Computed values

| Crystal | Symmetry | Theory | Result |
|---|---|---|---|
| KGeF6 | R-3m | DFT (r2SCAN) | energy above hull 91 meV/atom; cohesive energy 3.67 eV/atom; states at Fermi level 0.60 per eV per atom; unenhanced Sommerfeld coefficient 11.36 mJ/(mol K²); density 3.35 g/cm³ |
| Ca₂CuGa₃ | #8 | DFT (r2SCAN) | energy above hull 0.0 meV/atom; cohesive energy 3.26 eV/atom; states at Fermi level 0.48 per eV per atom; unenhanced Sommerfeld coefficient 6.78 mJ/(mol K²); density 4.83 g/cm³ |
| Cs5Rb2OCl | Cmc21 | r2SCAN+rVV10 | energy above hull 67 meV/atom; cohesive energy 1.95 eV/atom; states at Fermi level 0.53 per eV per atom; unenhanced Sommerfeld coefficient 11.25 mJ/(mol K²); density 2.34 g/cm³ |
| La₄Zn₃In₅ | #6 | DFT (r2SCAN) | energy above hull 4 meV/atom; cohesive energy 3.29 eV/atom; states at Fermi level 0.48 per eV per atom; unenhanced Sommerfeld coefficient 13.4 mJ/(mol K²); density 6.94 g/cm³ |
| Sr2Ca4Bi3O2 | I4/mmm | r2SCAN+rVV10 | energy above hull 112 meV/atom; cohesive energy 4.18 eV/atom; states at Fermi level 0.41 per eV per atom; unenhanced Sommerfeld coefficient 10.6 mJ/(mol K²); density 5.53 g/cm³; formation energy with spin-orbit coupling -1.816 eV/atom |
| Ce₂Pt₈P | #38 | DFT (r2SCAN) | energy above hull 0.0 meV/atom; cohesive energy 6.15 eV/atom; states at Fermi level 0.68 per eV per atom; unenhanced Sommerfeld coefficient 17.6 mJ/(mol K²); density 15.38 g/cm³; formation energy with spin-orbit coupling -0.952 eV/atom |
| Ca₃Pt₄Al₄ | #217 | DFT (r2SCAN) | energy above hull 70 meV/atom; cohesive energy 4.94 eV/atom; states at Fermi level 0.46 per eV per atom; unenhanced Sommerfeld coefficient 11.8 mJ/(mol K²); density 7.33 g/cm³; formation energy with spin-orbit coupling -0.979 eV/atom |
| ScFe2NiC | P4/mmm | DFT (r2SCAN) | energy above hull 190 meV/atom; cohesive energy 5.25 eV/atom; states at Fermi level 0.57 per eV per atom; unenhanced Sommerfeld coefficient 6.70 mJ/(mol K²); density 6.41 g/cm³ |
| MnGa₂Al₆ | #189 | DFT (r2SCAN) | energy above hull 88 meV/atom; cohesive energy 3.40 eV/atom; states at Fermi level 0.31 per eV per atom; unenhanced Sommerfeld coefficient 6.57 mJ/(mol K²); density 4.21 g/cm³ |
| K3PbNp3S8 | R-3m | r2SCAN+rVV10 | energy above hull 38 meV/atom; cohesive energy 4.68 eV/atom; states at Fermi level 0.29 per eV per atom; unenhanced Sommerfeld coefficient 10.3 mJ/(mol K²); density 5.10 g/cm³; formation energy with spin-orbit coupling -1.634 eV/atom |
| Y3ZrAs4 | Cmmm | DFT (r2SCAN) | energy above hull 16 meV/atom; cohesive energy 5.37 eV/atom; states at Fermi level 0.23 per eV per atom; unenhanced Sommerfeld coefficient 4.32 mJ/(mol K²); density 5.84 g/cm³ |
| Mg₂Pd₃P | #166 | DFT (r2SCAN) | energy above hull 56 meV/atom; cohesive energy 3.83 eV/atom; states at Fermi level 0.50 per eV per atom; unenhanced Sommerfeld coefficient 7.14 mJ/(mol K²); density 6.98 g/cm³ |
| DyRh3B2 | P6/mmm | DFT (r2SCAN) | energy above hull 0.0 meV/atom; states at Fermi level 0.35 per eV per atom; unenhanced Sommerfeld coefficient 5.04 mJ/(mol K²); density 10.47 g/cm³ |
| Ti₄NbAl | #63 | DFT (r2SCAN) | energy above hull 67 meV/atom; cohesive energy 4.93 eV/atom; states at Fermi level 0.39 per eV per atom; unenhanced Sommerfeld coefficient 5.46 mJ/(mol K²); density 5.08 g/cm³ |
| Sc₂Rh₂Al | #71 | DFT (r2SCAN) | energy above hull 73 meV/atom; cohesive energy 5.46 eV/atom; states at Fermi level 0.49 per eV per atom; unenhanced Sommerfeld coefficient 5.70 mJ/(mol K²); density 6.12 g/cm³ |
| Sc₃Zr₂Zn | #123 | DFT (r2SCAN) | energy above hull 45 meV/atom; cohesive energy 4.27 eV/atom; states at Fermi level 0.83 per eV per atom; unenhanced Sommerfeld coefficient 11.70 mJ/(mol K²); density 4.81 g/cm³ |